First-principles data

formula  space group  functional  m_h* (harmonic average over directions) [mₑ]
trigonal In₂Al₆P₅As₃  P3m1  r²SCAN  0.331